Simulation summary

At the r²SCAN level, BaGa4Sn12 (space group Im-3) shows a n(Ba 5p) per atom summed over filled states of 6.0, an occupied Ba 5p band center relative to the Fermi level of -14.34 eV, a n(Ga 4s) per atom summed over filled states of 1.2, an occupied Ga 4s band center relative to the Fermi level of -6.67 eV, a n(Ga 4p) per atom summed over filled states of 2.3 and an occupied Ga 4p band center relative to the Fermi level of -3.80 eV.
At the LDA level, Mo₂RhCu (space group #47) shows a cell volume per atom of 13.6 Å^3/atom.